{"formula": "CaSnTe2", "sg": "P4/mmm", "xc": "r2SCAN+rVV10", "hole mass (in the ab plane) [m_e]": 0.053, "hole mass (along c) [m_e]": 0.071}